Crystal  Space group  Method  Remark  Result
Pb4Cd2Se3Te3  Cm  HSE  -  unit cell volume 712.0 Å³; number of atoms in the cell 24; volume per atom 29.67 Å³
Ru4PbSi3  R3  GGA-PBE  -  unit cell volume (hexagonal axes, 24 atoms) 360.6 Å³
Mg3Hf2Ta2S8  P1  r²SCAN  -  unit cell volume 262.0 Å³; number of formula units Z 1
Pt2ZnSn  F-43m  GGA-PBE  -  unit cell volume 272.6 Å³; number of atoms in the cell 16
LiGa3GeBiSb  P3m1  r2SCAN+D4  -  unit cell volume (7 atoms) 170.8 Å³
Na2SrOsO6  Fm-3m  r²SCAN  -  unit cell volume (Z = 4) 613.2 Å³
Sb2InSe4Cl  C2/m  vdW-DF3-opt2  -  unit cell volume (16 atoms) 408.5 Å³; volume per atom 25.53 Å³
RuCuAl4  I422  PET-OMat-S (machine-learned potential)  -  unit cell volume (12 atoms) 188.2 Å³
Mg2NiTi5N8  C2/m  r²SCAN  -  unit cell volume 305.0 Å³; number of atoms in the cell 32
Bi2O2S  Pnnm  GGA-PBEsol  -  unit cell volume (Z = 2) 173.9 Å³
Na4HoSc3Se8  R-3m  r²SCAN  -  unit cell volume (hexagonal axes, 48 atoms) 1131 Å³; volume per atom 23.56 Å³
CaCdSb2  Imm2  r2SCAN+rVV10  -  unit cell volume (16 atoms) 436.3 Å³
BaPbBiTaO6  Cm  SevenNet-0 (machine-learned potential)  -  unit cell volume (20 atoms) 330.6 Å³; volume per atom 16.53 Å³
LiRhTiO4  Imma  r2SCAN+rVV10  -  unit cell volume 292.6 Å³; number of atoms in the cell 28; volume per atom 10.45 Å³
Ca2Sc2O5  Ima2  SevenNet-0 (machine-learned potential)  -  unit cell volume (Z = 4) 503.0 Å³; volume per atom 13.97 Å³
ThCu2P2  P-3m1  r2SCAN+rVV10  -  unit cell volume (5 atoms) 89.40 Å³
MoTa3O8  Cm  SevenNet-0 (machine-learned potential)  -  unit cell volume (Z = 2) 339.4 Å³; volume per atom 14.14 Å³
Bi24TcAs7S48  P1  r2SCAN+rVV10  -  unit cell volume (Z = 1) 2010 Å³; volume per atom 25.12 Å³
Gd24Ga7SbO48  Cm  r²SCAN  -  unit cell volume 2238 Å³; number of atoms in the cell 160; volume per atom 13.99 Å³
KMo3Se3  P63/m  r²SCAN  -  unit cell volume 328.4 Å³; number of atoms in the cell 14; volume per atom 23.46 Å³
Si3C  R3m  Tersoff (force field)  -  unit cell volume (hexagonal axes) 173.5 Å³; number of formula units Z 3
SnAl2HfO6  P4/mmm  r2SCAN+rVV10  -  unit cell volume 99.52 Å³; number of atoms in the cell 10; volume per atom 9.952 Å³
NiMn2F6  P2/m  r2SCAN+U  -  unit cell volume (Z = 2) 234.5 Å³
BaPd2In5  Immm  GGA-PBEsol  -  unit cell volume (16 atoms) 380.2 Å³
Si2CGe  P3m1  HSEsol+SOC  -  unit cell volume (Z = 3) 178.7 Å³
LaRuIr2Si2  Imma  r²SCAN  -  unit cell volume 398.4 Å³; number of formula units Z 4
C4H6N4O3Se2  P-1  CHGNet 0.3.0+D3(BJ) (machine-learned potential)  -  unit cell volume (38 atoms) 404.0 Å³
Zr3V5Si  C2/m  r²SCAN  -  unit cell volume (36 atoms) 604.1 Å³; volume per atom 16.78 Å³
Mg3PtAl3Ge2  P-62m  r2SCAN+rVV10  -  unit cell volume (Z = 1) 156.4 Å³
HfMn2As2  I4/mmm  SevenNet-0 (machine-learned potential)  doubtful: it relaxed to a cell whose proportions differ from the given one's by over 8%  unit cell volume (Z = 2) 152.3 Å³
ZrTaSi2  Pmmm  GGA-PBEsol  -  unit cell volume (4 atoms) 65.75 Å³; volume per atom 16.44 Å³
Cs3RbNa2P2  P3m1  HSE  doubtful: it relaxed to a cell whose proportions differ from the given one's by over 8%  unit cell volume 322.2 Å³; number of formula units Z 1